First-principles data

Formula  Space group  Theory  Result
CsRbF₂  P4/mmm  PBE+D3(BJ)  volume of the unit cell 102.4 Å³; number of formula units Z 1
MgGeZn2SO3  Pmm2  r2SCAN meta-GGA  cell volume 131.7 Å³; number of formula units Z 1
NbSi₃C₄  R3m  DFT (PBEsol)  unit cell volume (hexagonal axes) 270.0 Å³; number of atoms in the cell 24
Co₃Ir  P6̄m2  MACE-MPA-0 (machine-learned potential)  unit-cell volume (4 atoms) 48.42 Å³; volume per atom 12.10 Å³
Ga₃AlO₆  Cm  MACE-MPA-0+D3(BJ) (machine-learned potential)  cell volume 206.8 Å³; number of formula units Z 2
Mg5Cu4Ag  P4/mmm  r2SCAN meta-GGA  cell volume V (10 atoms) 157.5 Å³
In₆SbAs₅  P3m1  PET-MAD-S 1.6+D3(BJ) (machine-learned potential)  unit cell volume 347.8 Å³; number of atoms in the cell 12; volume per atom 28.99 Å³
Ac(NO₃)₂Br  C2/c  r2SCAN meta-GGA  volume of the unit cell 640.0 Å³; number of atoms in the cell 40
TaSbAs  P1  r2SCAN meta-GGA  unit cell volume 122.5 Å³; number of formula units Z 2; volume per atom 20.42 Å³
Co4PdNi  P-6m2  r2SCAN meta-GGA  conventional cell volume 69.13 Å³; number of atoms in the cell 6
LaOH  F-43m  vdW-DF3-opt1  conventional cell volume 179.9 Å³; number of formula units Z 4; volume per atom 14.99 Å³
HfSnO₄  Cmmm  SevenNet-l3i5 (machine-learned potential)  volume of the conventional unit cell (Z = 2) 152.5 Å³
Mn2Pd  P-3m1  SevenNet-l3i5 (machine-learned potential)  unit cell volume 35.74 Å³; number of formula units Z 1
RbCu₂VS₄  Ama2  r2SCAN+rVV10  volume of the unit cell 708.5 Å³; number of atoms in the cell 32; volume per atom 22.14 Å³
Ca₂AuGe  Amm2  DFT (PBEsol)  unit cell volume 191.6 Å³; number of formula units Z 2
PbGe₃SSeTe₂  Pmm2  SevenNet-l3i5 (machine-learned potential)  unit-cell volume 220.1 Å³; number of atoms in the cell 8; volume per atom 27.51 Å³